First-principles data

RhPt3P8 in R-3 / DFT-r2SCAN / volume of the unit cell (hexagonal axes): 559.4 Å³ / number of atoms in the cell: 36
NbW in P4_2/mmc / PET-OMat-S (machine-learned potential) / conventional cell volume: 139.9 Å³ / number of formula units Z: 4 / volume per atom: 17.49 Å³